NH4Br2 [P4/nmm] by r2SCAN+rVV10 -> volume of the unit cell 431.5 Å³, number of formula units Z 4, volume per atom 15.41 Å³
Pd7AlP2Te2 [I4/mmm] by r2SCAN -> unit-cell volume 431.8 Å³, number of formula units Z 2
Sr2CrSbO6 [C2/m] by optPBE-vdW -> unit cell volume 253.7 Å³, number of formula units Z 2, volume per atom 12.68 Å³
zinc-blende cadmium telluride by r2SCAN+rVV10 -> volume of the conventional unit cell (Z = 4) 277.2 Å³
Cs2NaNiPd2RhTe6 [C2/m] by r2SCAN+rVV10 -> volume of the conventional unit cell 770.4 Å³, number of formula units Z 2, volume per atom 29.63 Å³
In2BAsSb2 [Pm] by r2SCAN -> unit cell volume 322.8 Å³, number of formula units Z 2
KCuWCl6 [F-43m] by SevenNet-0 (machine-learned potential) -> volume of the conventional unit cell 953.5 Å³, number of atoms in the cell 36, volume per atom 26.49 Å³
MgCoNiIn [F-43m] by r2SCAN -> unit cell volume (Z = 4) 233.4 Å³
HfFeAl2 [Pnma] by r2SCAN -> unit cell volume (32 atoms) 505.9 Å³, volume per atom 15.81 Å³
SrAuIn2Ge [I4mm] by LDA -> unit-cell volume 233.1 Å³, number of atoms in the cell 10
Pd4NiIn5 [P4/mmm] by PBEsol -> unit cell volume 167.0 Å³, number of formula units Z 1
alpha-mercury sulfide by optB86b-vdW -> cell volume (Z = 3) 144.1 Å³
K2Mn(CO3)2(O2) [P-1] by r2SCAN+U -> unit cell volume 176.9 Å³, number of atoms in the cell 13
SrCoSi [P4/nmm] by TPSS -> unit cell volume (6 atoms) 135.1 Å³
Ni3SiH [Pm-3m] by r2SCAN -> volume of the unit cell (5 atoms) 44.10 Å³, volume per atom 8.820 Å³
PtAu4Zn5 [P4/mmm] by r2SCAN -> unit cell volume (10 atoms) 153.4 Å³, volume per atom 15.34 Å³